{"formula": "CaMgPt", "sg": "Pnma", "xc": "r²SCAN", "remark": "metallic, and in good metals electrons carry most of the heat", "bulk over shear modulus": 2.27, "longitudinal sound speed [km/s]": 4.03, "transverse sound speed [km/s]": 2.12, "mean sound speed [km/s]": 2.37, "Debye temperature [K]": 253, "minimum lattice thermal conductivity [W/(m K)]": 0.59}
{"formula": "VInTe2O8", "sg": "P2_1/c, No. 14", "xc": "r²SCAN+rVV10", "bulk over shear modulus": 1.54, "longitudinal sound speed [km/s]": 4.15, "transverse sound speed [km/s]": 2.45, "mean sound speed [km/s]": 2.71, "Debye temperature [K]": 336, "minimum lattice thermal conductivity [W/(m K)]": 0.87}
{"formula": "Sr2La4Sn3O2", "sg": "I4/mmm", "xc": "r²SCAN", "remark": "metallic, and in good metals electrons carry most of the heat", "bulk over shear modulus": 1.84, "longitudinal sound speed [km/s]": 4.04, "transverse sound speed [km/s]": 2.27, "mean sound speed [km/s]": 2.52, "Debye temperature [K]": 241, "minimum lattice thermal conductivity [W/(m K)]": 0.49}
{"formula": "TiCoRhSn intermetallic", "sg": "F-43m, No. 216", "xc": "r²SCAN", "remark": "metallic, and in good metals electrons carry most of the heat", "bulk over shear modulus": 2.52, "longitudinal sound speed [km/s]": 5.52, "transverse sound speed [km/s]": 2.81, "mean sound speed [km/s]": 3.15, "Debye temperature [K]": 380, "minimum lattice thermal conductivity [W/(m K)]": 1.0}
{"formula": "magnesium scandium selenide (MgSc4Se5)", "sg": "I4/m, No. 87", "xc": "r²SCAN", "remark": "metallic, and in good metals electrons carry most of the heat", "bulk over shear modulus": 2.01, "longitudinal sound speed [km/s]": 5.31, "transverse sound speed [km/s]": 2.90, "mean sound speed [km/s]": 3.24, "Debye temperature [K]": 353, "minimum lattice thermal conductivity [W/(m K)]": 0.83}
{"formula": "Na5AlP2O8F2", "sg": "P-3, No. 147", "xc": "r²SCAN", "bulk over shear modulus": 1.66, "longitudinal sound speed [km/s]": 6.76, "transverse sound speed [km/s]": 3.91, "mean sound speed [km/s]": 4.34, "Debye temperature [K]": 572, "minimum lattice thermal conductivity [W/(m K)]": 1.6}
{"formula": "Ba3Sb2O8", "sg": "R-3m, No. 166", "xc": "r²SCAN", "bulk over shear modulus": 2.46, "longitudinal sound speed [km/s]": 4.45, "transverse sound speed [km/s]": 2.28, "mean sound speed [km/s]": 2.56, "Debye temperature [K]": 293, "minimum lattice thermal conductivity [W/(m K)]": 0.74}
{"formula": "CeNi2Al5 intermetallic", "sg": "Immm, No. 71", "xc": "r²SCAN", "remark": "metallic, and in good metals electrons carry most of the heat", "bulk over shear modulus": 1.47, "longitudinal sound speed [km/s]": 6.26, "transverse sound speed [km/s]": 3.74, "mean sound speed [km/s]": 4.14, "Debye temperature [K]": 483, "minimum lattice thermal conductivity [W/(m K)]": 1.2}
{"formula": "platinum scandium oxide (Pt2Sc2O7)", "sg": "Fd-3m, No. 227", "xc": "r²SCAN", "bulk over shear modulus": 1.95, "longitudinal sound speed [km/s]": 6.81, "transverse sound speed [km/s]": 3.76, "mean sound speed [km/s]": 4.19, "Debye temperature [K]": 563, "minimum lattice thermal conductivity [W/(m K)]": 1.6}
{"formula": "SrYRh6B4", "sg": "Pmmm", "xc": "r²SCAN", "remark": "metallic, and in good metals electrons carry most of the heat", "bulk over shear modulus": 2.01, "longitudinal sound speed [km/s]": 6.28, "transverse sound speed [km/s]": 3.43, "mean sound speed [km/s]": 3.83, "Debye temperature [K]": 482, "minimum lattice thermal conductivity [W/(m K)]": 1.3}
{"formula": "barium silver cobalt fluoride (Ba2AgCo3F12)", "sg": "C2/m, No. 12", "xc": "r²SCAN+U", "bulk over shear modulus": 2.31, "longitudinal sound speed [km/s]": 4.05, "transverse sound speed [km/s]": 2.12, "mean sound speed [km/s]": 2.37, "Debye temperature [K]": 292, "minimum lattice thermal conductivity [W/(m K)]": 0.79}
{"formula": "Sc12C5S", "sg": "C2/m, No. 12", "xc": "r²SCAN", "remark": "metallic, and in good metals electrons carry most of the heat", "bulk over shear modulus": 2.01, "longitudinal sound speed [km/s]": 6.58, "transverse sound speed [km/s]": 3.60, "mean sound speed [km/s]": 4.02, "Debye temperature [K]": 454, "minimum lattice thermal conductivity [W/(m K)]": 1.1}
{"formula": "Ni6ZnAl5", "sg": "Cmmm", "xc": "r²SCAN", "remark": "metallic, and in good metals electrons carry most of the heat", "bulk over shear modulus": 2.32, "longitudinal sound speed [km/s]": 6.50, "transverse sound speed [km/s]": 3.40, "mean sound speed [km/s]": 3.80, "Debye temperature [K]": 499, "minimum lattice thermal conductivity [W/(m K)]": 1.4}
{"formula": "Mg8Sn2Bi", "sg": "C2/m", "xc": "r²SCAN", "remark": "metallic, and in good metals electrons carry most of the heat", "bulk over shear modulus": 2.10, "longitudinal sound speed [km/s]": 3.86, "transverse sound speed [km/s]": 2.08, "mean sound speed [km/s]": 2.32, "Debye temperature [K]": 241, "minimum lattice thermal conductivity [W/(m K)]": 0.54}
{"formula": "AgV2F12", "sg": "P-1", "xc": "r²SCAN+rVV10", "bulk over shear modulus": 2.16, "longitudinal sound speed [km/s]": 3.07, "transverse sound speed [km/s]": 1.65, "mean sound speed [km/s]": 1.84, "Debye temperature [K]": 234, "minimum lattice thermal conductivity [W/(m K)]": 0.65}
{"formula": "Ca2SrPN", "sg": "P4/mmm, No. 123", "xc": "r²SCAN", "bulk over shear modulus": 1.22, "longitudinal sound speed [km/s]": 6.47, "transverse sound speed [km/s]": 4.06, "mean sound speed [km/s]": 4.47, "Debye temperature [K]": 471, "minimum lattice thermal conductivity [W/(m K)]": 1.0}
{"formula": "ScIr2Zn intermetallic", "sg": "P4/mmm, No. 123", "xc": "r²SCAN", "remark": "metallic, and in good metals electrons carry most of the heat", "bulk over shear modulus": 2.18, "longitudinal sound speed [km/s]": 4.87, "transverse sound speed [km/s]": 2.60, "mean sound speed [km/s]": 2.90, "Debye temperature [K]": 350, "minimum lattice thermal conductivity [W/(m K)]": 0.92}
{"formula": "Ti2Nb2Co intermetallic", "sg": "I4/mmm, No. 139", "xc": "r²SCAN", "remark": "metallic, and in good metals electrons carry most of the heat", "bulk over shear modulus": 2.85, "longitudinal sound speed [km/s]": 5.55, "transverse sound speed [km/s]": 2.71, "mean sound speed [km/s]": 3.05, "Debye temperature [K]": 361, "minimum lattice thermal conductivity [W/(m K)]": 0.97}
{"formula": "La3Al2O7", "sg": "I4/mmm", "xc": "r²SCAN", "remark": "metallic, and in good metals electrons carry most of the heat", "bulk over shear modulus": 1.76, "longitudinal sound speed [km/s]": 7.02, "transverse sound speed [km/s]": 3.99, "mean sound speed [km/s]": 4.44, "Debye temperature [K]": 578, "minimum lattice thermal conductivity [W/(m K)]": 1.6}
{"formula": "Sr3Sb2", "sg": "P-3m1", "xc": "r²SCAN+rVV10", "bulk over shear modulus": 2.03, "longitudinal sound speed [km/s]": 3.47, "transverse sound speed [km/s]": 1.89, "mean sound speed [km/s]": 2.11, "Debye temperature [K]": 187, "minimum lattice thermal conductivity [W/(m K)]": 0.36}
{"formula": "Al2Si2O7", "sg": "C2/m, No. 12", "xc": "r²SCAN", "bulk over shear modulus": 2.57, "longitudinal sound speed [km/s]": 9.29, "transverse sound speed [km/s]": 4.71, "mean sound speed [km/s]": 5.27, "Debye temperature [K]": 734, "minimum lattice thermal conductivity [W/(m K)]": 2.3}
{"formula": "niobium nickel sulfide (Nb2NiS4)", "sg": "Pnnm, No. 58", "xc": "r²SCAN", "remark": "metallic, and in good metals electrons carry most of the heat", "bulk over shear modulus": 1.51, "longitudinal sound speed [km/s]": 6.11, "transverse sound speed [km/s]": 3.62, "mean sound speed [km/s]": 4.01, "Debye temperature [K]": 468, "minimum lattice thermal conductivity [W/(m K)]": 1.1}
{"formula": "Rh3PdGa2 intermetallic", "sg": "Pmc2_1, No. 26", "xc": "r²SCAN", "remark": "metallic, and in good metals electrons carry most of the heat", "bulk over shear modulus": 2.89, "longitudinal sound speed [km/s]": 5.27, "transverse sound speed [km/s]": 2.56, "mean sound speed [km/s]": 2.88, "Debye temperature [K]": 357, "minimum lattice thermal conductivity [W/(m K)]": 1.0}
{"formula": "ordered BaMg0.5Zn1.5Ga2", "sg": "P-4m2, No. 115", "xc": "r²SCAN", "remark": "metallic, and in good metals electrons carry most of the heat", "bulk over shear modulus": 1.50, "longitudinal sound speed [km/s]": 4.07, "transverse sound speed [km/s]": 2.42, "mean sound speed [km/s]": 2.68, "Debye temperature [K]": 281, "minimum lattice thermal conductivity [W/(m K)]": 0.62}